Computed values

When the sodium lanthanum zirconium oxide NaLaZr₂O₆ (space group Cmmm, #65) is calculated with MACE-MPA-0 (machine-learned potential), the volume of the conventional unit cell is 278.8 Å³ and the number of atoms in the cell is 20.

When the manganese copper arsenide Mn₄Cu₃As₄ (space group P4̄2m, #111) is calculated with DFT (r2SCAN), the volume of the conventional unit cell (Z = 1) is 173.6 Å³.

We ran r²SCAN+rVV10 on CdCu₂GeSSe₃ (space group Cm, #8) and found that its volume of the conventional unit cell (Z = 2) is 350.2 Å³.

We ran DFT (r2SCAN) on the actinium tantalum oxide AcTaO₄ (space group P2/c, #13) and found that its volume of the conventional unit cell is 177.0 Å³, its number of formula units Z is 2 and its volume per atom is 14.75 Å³.

We ran DFT (PBE) on lead diiodide (PbI₂) (space group C2/m, #12) and found that its volume of the conventional unit cell (24 atoms) is 1301 Å³ and its volume per atom is 54.20 Å³.

We ran PET-OMat-S (machine-learned potential) on Pb2STe (space group C2/m) and found that its volume of the conventional unit cell is 248.1 Å³, its number of formula units Z is 2 and its volume per atom is 31.02 Å³.

When the scandium chromium silicide ScCrSi (space group Pnma, #62) is calculated with DFT (PBE), the volume of the conventional unit cell (Z = 4) is 186.5 Å³ and the volume per atom is 15.54 Å³.

We ran DFT (r2SCAN) on Sr2CrSbO6 (space group C2/m) and found that its volume of the conventional unit cell (Z = 2) is 244.7 Å³ and its volume per atom is 12.23 Å³.

When fluorite-type Ga₂Pt (space group Fm3̄m, #225) is calculated with DFT (r2SCAN), the volume of the conventional unit cell (Z = 4) is 209.2 Å³.

We ran r²SCAN+rVV10 on Al₂GeTe (space group I4̄2d, #122) and found that its volume of the conventional unit cell (16 atoms) is 424.0 Å³.

When GeMoPdSi (space group Pmn2₁, #31) is calculated with r²SCAN+D3(BJ)-ATM, the volume of the conventional unit cell is 120.5 Å³ and the number of atoms in the cell is 8.

When Ge₂S₂SnTe₂ (space group Cm, #8) is calculated with DFT (PBEsol), the volume of the conventional unit cell is 349.1 Å³ and the number of atoms in the cell is 14.